With AM05, we obtain for Hf2TaNbCr8 (space group P-4m2) a unit-cell volume of 165.1 Å³ and a number of formula units Z of 1.